ZrLu₁₅O₂₄ (C2, monoclinic); DFT-r2SCAN; unit cell volume: 1110 Å³; number of formula units Z: 2; volume per atom: 13.87 Å³
HfGe₂ (Fddd, orthorhombic); GAM; unit cell volume: 410.1 Å³; number of formula units Z: 8
LiWO2(AsO4) (Pna21); DFT-r2SCAN; conventional cell volume (Z = 4): 410.8 Å³
delafossite CuRhO2 (R-3m); DFT-HSE06; volume of the unit cell (hexagonal axes): 139.8 Å³; number of formula units Z: 3
TiAg₂Li₂S₄ (C222, orthorhombic); DFT-r2SCAN; conventional cell volume (18 atoms): 440.2 Å³
Si₃C₅ (P4̄3m, cubic); GFN1-xTB (tight binding); unit cell volume: 77.23 Å³; number of atoms in the cell: 8
Al₂Te₅ (P1̄, triclinic); PET-OMAD-S+D3(BJ) (machine-learned potential); volume of the conventional unit cell: 200.3 Å³; number of formula units Z: 1; volume per atom: 28.62 Å³
BiTlSe₂ (R3̄m, rhombohedral); PET-OMAD-S (machine-learned potential); volume of the unit cell (hexagonal axes): 343.4 Å³; number of atoms in the cell: 12
Co3Al2B2 (Cmmm); DFT-PBEsol; unit cell volume (Z = 2): 133.7 Å³
Ga2Al3 (Immm); SevenNet-0 (machine-learned potential) (remark: doubtful: it relaxed to a cell whose proportions differ from the given one's by over 8%); unit-cell volume: 172.7 Å³; number of formula units Z: 2
YBiCoS5 (P1); r2SCAN+rVV10; volume of the conventional unit cell: 1599 Å³; number of formula units Z: 10; volume per atom: 19.99 Å³
C₁₂H₁₂N₂Se₂ (P1̄, triclinic); rVV10; unit cell volume (Z = 1): 296.2 Å³
AuPt₃Mg₄Sb₄ (P4̄3m, cubic); PET-OMAD-S (machine-learned potential); conventional cell volume (12 atoms): 251.9 Å³; volume per atom: 20.99 Å³
rock-salt ZnS (Fm-3m); DFT-PBE; cell volume V (Z = 4): 132.6 Å³
NaFeO3 (R-3); r2SCAN+U; unit cell volume (hexagonal axes, Z = 6): 331.5 Å³
Gd₂O₃ (Ia3̄, cubic); vdW-DF-cx; unit cell volume: 1245 Å³; number of formula units Z: 16
Ca7Cu16MnS16 (P-3m1); DFT-r2SCAN; cell volume (40 atoms): 675.2 Å³
RuZr₃ (Pm3̄n, cubic); DFT-PBE; volume of the conventional unit cell (Z = 2): 159.4 Å³
Mo₆SnTe₆ (C2/m, monoclinic); r2SCAN+rVV10; volume of the conventional unit cell: 683.5 Å³; number of atoms in the cell: 26
AlHo₃C (Pm3̄m, cubic); DFT-r2SCAN; volume of the unit cell: 113.3 Å³; number of atoms in the cell: 5
PbTeO₃ (P4₁, tetragonal); DFT-r2SCAN; conventional cell volume (Z = 4): 353.6 Å³
Rh₂BaB₂ (I4/mmm, tetragonal); PET-OMat-S (machine-learned potential); unit-cell volume: 178.6 Å³; number of formula units Z: 2
RuCoBaAs₂ (I4̄m2, tetragonal); DFT-r2SCAN; volume of the unit cell (10 atoms): 205.1 Å³; volume per atom: 20.51 Å³
MgScY₃ (C2/m, monoclinic); DFT-r2SCAN; unit cell volume: 596.6 Å³; number of atoms in the cell: 20
ordered CdSn₀.₅Ge₀.₅P₂ (I4̄, tetragonal); DFT (LDA); unit-cell volume: 371.1 Å³; number of atoms in the cell: 16
ordered Sc₀.₅In₀.₂₅Ga₀.₂₅N (R3̄m, rhombohedral); PET-OMAD-S (machine-learned potential); conventional cell volume (hexagonal axes, 24 atoms): 265.4 Å³; volume per atom: 11.06 Å³
MgNi₆Mn (P6̄m2, hexagonal); PET-OMat-S (machine-learned potential); volume of the unit cell (8 atoms): 92.90 Å³; volume per atom: 11.61 Å³
PdPb2 (I4/mcm); r2SCAN0; unit cell volume (Z = 4): 277.6 Å³
Ag₃TlCs₄F₁₂ (Im3̄m, cubic); DFT-r2SCAN; unit cell volume (Z = 2): 726.8 Å³
Pt₈La₂P (Amm2, orthorhombic); DFT-r2SCAN; unit cell volume (Z = 2): 410.1 Å³
WMoS3Se (P3m1); GFN1-xTB (tight binding); unit-cell volume: 106.4 Å³; number of formula units Z: 1; volume per atom: 17.73 Å³
VTa₃N₅ (Cm, monoclinic); DFT-r2SCAN; unit cell volume (18 atoms): 194.8 Å³